At the HSE level, valence-band holes in Ba2TbNbO6 in I4/m, No. 87 shows a S at carrier concentration 1e+18 cm⁻³ and T = 900 K of 872 μV/K, a S at carrier concentration 1e+19 cm⁻³ and T = 900 K of 674 μV/K, a S at carrier concentration 1e+20 cm⁻³ and T = 900 K of 476 μV/K and a S at carrier concentration 1e+21 cm⁻³ and T = 900 K of 278 μV/K.
At the HSE06 + SOC level, CB electrons in Sr3Sn2O7 in Cmcm, No. 63 shows a S at carrier concentration 1e+18 cm⁻³ and T = 900 K of -523 μV/K, a S at carrier concentration 1e+19 cm⁻³ and T = 900 K of -327 μV/K and a S at carrier concentration 1e+20 cm⁻³ and T = 900 K of -148 μV/K.
According to r²SCAN + SOC, CB electrons in Sr6YSc(BO3)6 in R-3, No. 148 (remark: The electrons are so heavy that they may hop rather than move in bands, which the calculation assumes) has a S at carrier concentration 1e+18 cm⁻³ and T = 900 K of -798 μV/K, a S at carrier concentration 1e+19 cm⁻³ and T = 900 K of -600 μV/K, a S at carrier concentration 1e+20 cm⁻³ and T = 900 K of -401 μV/K and a S at carrier concentration 1e+21 cm⁻³ and T = 900 K of -199 μV/K.
According to HSE06 + SOC, valence-band holes in RbPaF6 in Cmme, No. 67 (remark: The holes are so heavy that they may hop rather than move in bands, which the calculation assumes) has a S at carrier concentration 1e+18 cm⁻³ and T = 900 K of 849 μV/K, a S at carrier concentration 1e+19 cm⁻³ and T = 900 K of 651 μV/K, a S at carrier concentration 1e+20 cm⁻³ and T = 900 K of 452 μV/K and a S at carrier concentration 1e+21 cm⁻³ and T = 900 K of 254 μV/K.
At the HSE06 + SOC level, CB electrons in Sb2SeS2 in R-3m, No. 166 shows a S at carrier concentration 1e+18 cm⁻³ and T = 900 K of -317 μV/K, a S at carrier concentration 1e+19 cm⁻³ and T = 900 K of -316 μV/K and a S at carrier concentration 1e+20 cm⁻³ and T = 900 K of -144 μV/K.
At the r²SCAN + SOC level, holes in LaP3O9 in C2221 shows a S at carrier concentration 1e+18 cm⁻³ and T = 900 K of 791 μV/K, a S at carrier concentration 1e+19 cm⁻³ and T = 900 K of 592 μV/K, a S at carrier concentration 1e+20 cm⁻³ and T = 900 K of 393 μV/K and a S at carrier concentration 1e+21 cm⁻³ and T = 900 K of 190 μV/K.
According to r²SCAN + SOC, electrons in Hf2Pd2InBi in I-42d (remark: The undoped crystal's own electrons and holes change the coefficient by 10 μV/K or more up to 10¹⁹ per cm³ at 600 K and up to 10²⁰ at 900 K, and the second set's often at heavier doping and lower temperature too. Those values hang on the gap, and on giving electrons and holes the same relaxation time. HSE06 gives these bands a gap of 0.46 eV) has a S at carrier concentration 1e+18 cm⁻³ and T = 900 K of -45 μV/K, a S at carrier concentration 1e+19 cm⁻³ and T = 900 K of -104 μV/K, a S at carrier concentration 1e+20 cm⁻³ and T = 900 K of -256 μV/K and a S at carrier concentration 1e+21 cm⁻³ and T = 900 K of -121 μV/K.
According to r²SCAN + SOC, valence-band holes in AgBS2 in I-42d, No. 122 has a S at carrier concentration 1e+18 cm⁻³ and T = 900 K of 820 μV/K, a S at carrier concentration 1e+19 cm⁻³ and T = 900 K of 622 μV/K, a S at carrier concentration 1e+20 cm⁻³ and T = 900 K of 424 μV/K and a S at carrier concentration 1e+21 cm⁻³ and T = 900 K of 232 μV/K.
According to r²SCAN + SOC, holes in Y4Ti3O12 in P-1 has a S at carrier concentration 1e+18 cm⁻³ and T = 900 K of 765 μV/K, a S at carrier concentration 1e+19 cm⁻³ and T = 900 K of 567 μV/K, a S at carrier concentration 1e+20 cm⁻³ and T = 900 K of 368 μV/K and a S at carrier concentration 1e+21 cm⁻³ and T = 900 K of 170 μV/K.
At the r²SCAN + SOC level, CB electrons in YGeF7 in P21, No. 4 shows a S at carrier concentration 1e+18 cm⁻³ and T = 900 K of -611 μV/K, a S at carrier concentration 1e+19 cm⁻³ and T = 900 K of -413 μV/K, a S at carrier concentration 1e+20 cm⁻³ and T = 900 K of -222 μV/K and a S at carrier concentration 1e+21 cm⁻³ and T = 900 K of -65 μV/K.
According to HSE06 + SOC, valence-band holes in Sr7H12Cl2 in P-6, No. 174 has a S at carrier concentration 1e+18 cm⁻³ and T = 900 K of 815 μV/K, a S at carrier concentration 1e+19 cm⁻³ and T = 900 K of 616 μV/K, a S at carrier concentration 1e+20 cm⁻³ and T = 900 K of 418 μV/K and a S at carrier concentration 1e+21 cm⁻³ and T = 900 K of 219 μV/K.
At the r²SCAN + SOC level, valence-band holes in Tb2SnS5 in Pbam, No. 55 (remark: The undoped crystal's own electrons and holes change the coefficient by 10 μV/K or more up to 10¹⁹ per cm³ at 600 K and up to 10²⁰ at 900 K, and the second set's often at heavier doping and lower temperature too. Those values, of which some even have their sign reversed, hang on the gap, and on giving electrons and holes the same relaxation time. r2SCAN usually makes a gap too narrow. In the DFT code and without spin-orbit coupling, HSE06 gives these bands a gap of 0.93 eV) shows a S at carrier concentration 1e+18 cm⁻³ and T = 900 K of -233 μV/K, a S at carrier concentration 1e+19 cm⁻³ and T = 900 K of -55 μV/K, a S at carrier concentration 1e+20 cm⁻³ and T = 900 K of 314 μV/K and a S at carrier concentration 1e+21 cm⁻³ and T = 900 K of 155 μV/K.
According to r²SCAN + SOC, CB electrons in WMo3Te2S6 in P-6m2, No. 187 (remark: The undoped crystal's own electrons and holes change the coefficient by 10 μV/K or more up to 10²⁰ per cm³ at 300 K, up to 10²⁰ at 600 K and up to 10²¹ at 900 K, and the second set's often at heavier doping and lower temperature too. Those values, of which some even have their sign reversed, hang on the overlap, and on giving electrons and holes the same relaxation time. r2SCAN can close a real gap) has a S at carrier concentration 1e+18 cm⁻³ and T = 900 K of -2 μV/K, a S at carrier concentration 1e+19 cm⁻³ and T = 900 K of -3 μV/K, a S at carrier concentration 1e+20 cm⁻³ and T = 900 K of -16 μV/K and a S at carrier concentration 1e+21 cm⁻³ and T = 900 K of -70 μV/K.
At the r²SCAN + SOC level, electrons in AuInSnS3 in Cmcm (remark: The undoped crystal's own electrons and holes change the coefficient by 10 μV/K or more up to 10¹⁸ per cm³ at 900 K, and the second set's often at heavier doping and lower temperature too. Those values hang on the gap, and on giving electrons and holes the same relaxation time. r2SCAN usually makes a gap too narrow. HSE06 gives these bands a gap of 1.26 eV) shows a S at carrier concentration 1e+18 cm⁻³ and T = 900 K of -444 μV/K, a S at carrier concentration 1e+19 cm⁻³ and T = 900 K of -479 μV/K, a S at carrier concentration 1e+20 cm⁻³ and T = 900 K of -288 μV/K and a S at carrier concentration 1e+21 cm⁻³ and T = 900 K of -119 μV/K.
At the r²SCAN + SOC level, valence-band holes in Ba2NF in R-3m, No. 166 (remark: The undoped crystal's own electrons and holes change the coefficient by 10 μV/K or more up to 10¹⁹ per cm³ at 900 K, and the second set's often at heavier doping and lower temperature too. Those values, of which some even have their sign reversed, hang on the gap, and on giving electrons and holes the same relaxation time. r2SCAN usually makes a gap too narrow. HSE06 gives these bands a gap of 1.89 eV) shows a S at carrier concentration 1e+18 cm⁻³ and T = 900 K of -261 μV/K, a S at carrier concentration 1e+19 cm⁻³ and T = 900 K of 641 μV/K, a S at carrier concentration 1e+20 cm⁻³ and T = 900 K of 490 μV/K and a S at carrier concentration 1e+21 cm⁻³ and T = 900 K of 292 μV/K.
According to HSE06 + SOC, valence-band holes in Y2TeO6 in P212121, No. 19 (remark: The holes are so heavy that they may hop rather than move in bands, which the calculation assumes) has a S at carrier concentration 1e+18 cm⁻³ and T = 900 K of 859 μV/K, a S at carrier concentration 1e+19 cm⁻³ and T = 900 K of 661 μV/K, a S at carrier concentration 1e+20 cm⁻³ and T = 900 K of 462 μV/K and a S at carrier concentration 1e+21 cm⁻³ and T = 900 K of 262 μV/K.
According to r²SCAN + SOC, valence-band holes in C10H16Ag2I4N4 in P-1, No. 2 has a S at carrier concentration 1e+18 cm⁻³ and T = 900 K of 707 μV/K, a S at carrier concentration 1e+19 cm⁻³ and T = 900 K of 509 μV/K, a S at carrier concentration 1e+20 cm⁻³ and T = 900 K of 310 μV/K and a S at carrier concentration 1e+21 cm⁻³ and T = 900 K of 108 μV/K.
At the r²SCAN + SOC level, valence-band holes in LuGaO3 in P63cm, No. 185 (remark: The holes are so heavy that they may hop rather than move in bands, which the calculation assumes) shows a S at carrier concentration 1e+18 cm⁻³ and T = 900 K of 853 μV/K, a S at carrier concentration 1e+19 cm⁻³ and T = 900 K of 654 μV/K, a S at carrier concentration 1e+20 cm⁻³ and T = 900 K of 456 μV/K and a S at carrier concentration 1e+21 cm⁻³ and T = 900 K of 259 μV/K.
According to r²SCAN + SOC, valence-band holes in YAl3C3 in P63/mmc, No. 194 (remark: The undoped crystal's own electrons and holes change the coefficient by 10 μV/K or more up to 10¹⁸ per cm³ at 300 K, up to 10¹⁹ at 600 K and up to 10²⁰ at 900 K, and the second set's often at heavier doping and lower temperature too. Those values, of which some even have their sign reversed, hang on the gap, and on giving electrons and holes the same relaxation time. r2SCAN usually makes a gap too narrow. HSE06 gives these bands a gap of 0.60 eV) has a S at carrier concentration 1e+18 cm⁻³ and T = 900 K of -85 μV/K, a S at carrier concentration 1e+20 cm⁻³ and T = 900 K of 159 μV/K and a S at carrier concentration 1e+21 cm⁻³ and T = 900 K of 93 μV/K.
According to r²SCAN + SOC, holes in marcasite FeTe2 in Pnnm (remark: The undoped crystal's own electrons and holes change the coefficient by 10 μV/K or more up to 10¹⁹ per cm³ at 600 K and up to 10²⁰ at 900 K, and the second set's often at heavier doping and lower temperature too. Those values hang on the gap, and on giving electrons and holes the same relaxation time. r2SCAN usually makes a gap too narrow) has a S at carrier concentration 1e+18 cm⁻³ and T = 900 K of 70 μV/K, a S at carrier concentration 1e+19 cm⁻³ and T = 900 K of 132 μV/K, a S at carrier concentration 1e+20 cm⁻³ and T = 900 K of 217 μV/K and a S at carrier concentration 1e+21 cm⁻³ and T = 900 K of 104 μV/K.
At the HSE06 + SOC level, CB electrons in LiBa2Si3 in Fddd, No. 70 shows a S at carrier concentration 1e+19 cm⁻³ and T = 900 K of -73 μV/K, a S at carrier concentration 1e+20 cm⁻³ and T = 900 K of -211 μV/K and a S at carrier concentration 1e+21 cm⁻³ and T = 900 K of -154 μV/K.
According to r²SCAN + SOC, valence-band holes in KErO2 in R-3m, No. 166 has a S at carrier concentration 1e+18 cm⁻³ and T = 900 K of 885 μV/K, a S at carrier concentration 1e+19 cm⁻³ and T = 900 K of 687 μV/K, a S at carrier concentration 1e+20 cm⁻³ and T = 900 K of 489 μV/K and a S at carrier concentration 1e+21 cm⁻³ and T = 900 K of 296 μV/K.
At the r²SCAN + SOC level, valence-band holes in N2H9InP2O8 in Fdd2, No. 43 (remark: The holes are so heavy that they may hop rather than move in bands, which the calculation assumes) shows a S at carrier concentration 1e+18 cm⁻³ and T = 900 K of 838 μV/K, a S at carrier concentration 1e+19 cm⁻³ and T = 900 K of 640 μV/K, a S at carrier concentration 1e+20 cm⁻³ and T = 900 K of 441 μV/K and a S at carrier concentration 1e+21 cm⁻³ and T = 900 K of 241 μV/K.
At the HSE06 + SOC level, valence-band holes in Ba2BiInO6 in Fm-3m, No. 225 shows a S at carrier concentration 1e+18 cm⁻³ and T = 900 K of 161 μV/K, a S at carrier concentration 1e+19 cm⁻³ and T = 900 K of 617 μV/K, a S at carrier concentration 1e+20 cm⁻³ and T = 900 K of 434 μV/K and a S at carrier concentration 1e+21 cm⁻³ and T = 900 K of 243 μV/K.
According to HSE06 + SOC, CB electrons in NaLuS2 in R-3m, No. 166 has a S at carrier concentration 1e+18 cm⁻³ and T = 900 K of -674 μV/K, a S at carrier concentration 1e+19 cm⁻³ and T = 900 K of -476 μV/K, a S at carrier concentration 1e+20 cm⁻³ and T = 900 K of -281 μV/K and a S at carrier concentration 1e+21 cm⁻³ and T = 900 K of -114 μV/K.
At the r²SCAN + SOC level, valence-band holes in Ca3P3N7 in P2/c, No. 13 shows a S at carrier concentration 1e+18 cm⁻³ and T = 900 K of 758 μV/K, a S at carrier concentration 1e+19 cm⁻³ and T = 900 K of 559 μV/K, a S at carrier concentration 1e+20 cm⁻³ and T = 900 K of 361 μV/K and a S at carrier concentration 1e+21 cm⁻³ and T = 900 K of 164 μV/K.
At the r²SCAN + SOC level, CB electrons in double perovskite Ba2MgMoO6 shows a S at carrier concentration 1e+18 cm⁻³ and T = 900 K of -765 μV/K, a S at carrier concentration 1e+19 cm⁻³ and T = 900 K of -566 μV/K, a S at carrier concentration 1e+20 cm⁻³ and T = 900 K of -369 μV/K and a S at carrier concentration 1e+21 cm⁻³ and T = 900 K of -178 μV/K.
At the HSE06 + SOC level, CB electrons in Be4Te3Se in P-4m2, No. 115 shows a S at carrier concentration 1e+18 cm⁻³ and T = 900 K of -602 μV/K, a S at carrier concentration 1e+19 cm⁻³ and T = 900 K of -406 μV/K, a S at carrier concentration 1e+20 cm⁻³ and T = 900 K of -223 μV/K and a S at carrier concentration 1e+21 cm⁻³ and T = 900 K of -87 μV/K.
According to r²SCAN + SOC, holes in SnP2Se3S3 in R3 (remark: The undoped crystal's own electrons and holes change the coefficient by 10 μV/K or more up to 10¹⁸ per cm³ at 900 K, and the second set's often at heavier doping and lower temperature too. Those values hang on the gap, and on giving electrons and holes the same relaxation time. r2SCAN usually makes a gap too narrow. HSE06 gives these bands a gap of 1.51 eV) has a S at carrier concentration 1e+18 cm⁻³ and T = 900 K of 482 μV/K, a S at carrier concentration 1e+19 cm⁻³ and T = 900 K of 530 μV/K, a S at carrier concentration 1e+20 cm⁻³ and T = 900 K of 336 μV/K and a S at carrier concentration 1e+21 cm⁻³ and T = 900 K of 142 μV/K.
At the HSE06 + SOC level, CB electrons in MgZrO3 in R3c, No. 161 shows a S at carrier concentration 1e+18 cm⁻³ and T = 900 K of -860 μV/K, a S at carrier concentration 1e+19 cm⁻³ and T = 900 K of -661 μV/K, a S at carrier concentration 1e+20 cm⁻³ and T = 900 K of -463 μV/K and a S at carrier concentration 1e+21 cm⁻³ and T = 900 K of -265 μV/K.
At the HSE06 + SOC level, CB electrons in ZnSiAsP in Cc, No. 9 shows a S at carrier concentration 1e+18 cm⁻³ and T = 900 K of -630 μV/K, a S at carrier concentration 1e+19 cm⁻³ and T = 900 K of -433 μV/K, a S at carrier concentration 1e+20 cm⁻³ and T = 900 K of -246 μV/K and a S at carrier concentration 1e+21 cm⁻³ and T = 900 K of -101 μV/K.
At the r²SCAN + SOC level, CB electrons in Ag2SnTe2Se in Cmc21, No. 36 (remark: The undoped crystal's own electrons and holes change the coefficient by 10 μV/K or more up to 10¹⁸ per cm³ at 300 K, up to 10¹⁹ at 600 K and up to 10¹⁹ at 900 K, and the second set's often at heavier doping and lower temperature too. Those values hang on the gap, and on giving electrons and holes the same relaxation time. r2SCAN usually makes a gap too narrow. HSE06 gives these bands a gap of 0.37 eV) shows a S at carrier concentration 1e+18 cm⁻³ and T = 900 K of -82 μV/K, a S at carrier concentration 1e+19 cm⁻³ and T = 900 K of -105 μV/K, a S at carrier concentration 1e+20 cm⁻³ and T = 900 K of -142 μV/K and a S at carrier concentration 1e+21 cm⁻³ and T = 900 K of -72 μV/K.